Calculated properties

r2SCAN+rVV10 gives a neutral oxygen monovacancy in MnSn3O8 (space group Cmmm, no. 65) a change in net magnetic moment per vacancy of 0.00 μB. r2SCAN+rVV10 predicts that a neutral oxygen monovacancy in SrBi2O6 (space group P-31m, no. 162) has a change in net magnetic moment per vacancy of 0.00 μB. r²SCAN gives a neutral calcium monovacancy in SrCa3Pt (space group Cmmm, no. 65) a change in net magnetic moment per vacancy of 0.02 μB. r²SCAN gives a neutral oxygen monovacancy in K8HfNb7O24 (space group R3m, no. 160) a change in net magnetic moment per vacancy of 0.00 μB. r2SCAN+U gives a neutral oxygen monovacancy in Ti18Ta2O41 (space group C2, no. 5) a change in net magnetic moment per vacancy of 0.00 μB.